DFT results

Within r2SCAN, PmZnSbO (P4/nmm) (remark: 4f moments left out) is found to have a magnetization M of 0.00 μ_B/atom.
Within LDA, AlGaP$_2$ (P$\bar{4}$m2) is found to have a cell volume per atom of 20.1 Å3/atom.
Within r2SCAN, CaSi2CN2 (Cmc21) is found to have a magnetization M of 0.00 μ_B/atom.
Within r2SCAN, SrLa$_3$Cu$_4$O$_{12}$ (Im$\bar{3}$) is found to have a largest site-resolved magnetic moment of 0.40 μ_B, a μ_0M_s of 0.00 T, an absolute spin polarisation at the Fermi level of 0.0 % and an energetic preference for ferromagnetism over the lowest-lying alternative ordering of -8.9 meV per magnetic atom.
Within r2SCAN, MoVC$_2$ (R3m) is found to have a near-Fermi-level density of states (DOS, window half-width ≈ 0.2 eV) of 0.665 states/eV per atom, an avg. Fermi velocity v$_F$ of 3.495 10⁵ m/s, a direction-averaged Drude plasma frequency of 4.646 eV, an intraband plasma frequency ω$_p$ (E ∥ ab) of 4.634 eV, a free-carrier plasma energy in the c direction of 4.670 eV and a directionally averaged resistivity–mean free path product of 8.902 10⁻¹⁶ Ω m².
Within HSE06, CsKPd2F6 (Fm-3m) is found to have a calculated minimum direct band gap of 4.02 eV and a volumetric mass density of 5.04 g cm⁻³.
Within r2SCAN, K$_2$NbVO$_6$ (Cm) is found to have a magnetization M of 0.00 μ_B/atom.
A 2D sheet of Bi$_2$SeTe$_2$ (two layers, turned 180°, Te over Te) was studied in PBE+D3, where its calculated minimum direct band gap equals 0.885 eV.
Within PBE, RbCuO (I4/mmm) is found to have a calculated VBM–CBM gap of 1.09 eV.
Within r2SCAN, GeBiInSe$_4$ (I$\bar{4}$m2) (remark: doubtful: it includes the strain energy of another functional's geometry) is found to have an E$_{form}$ of -0.30 eV per atom.
Al$_3$NP$_2$ (P3m1) (+1.6% biaxial strain in the (11-20) plane, other dimensions held) was studied in PET-OMat-S (machine-learned potential), where its strain energy per atom equals 6.441 meV atom⁻¹ and its average in-plane stress (tensile positive) equals 3.563 GPa.
Within r²SCAN with spin-orbit coupling, BaAlPbH (P3m1) is found to have an E$_g$ (r2SCAN+SOC) of 0.33 eV.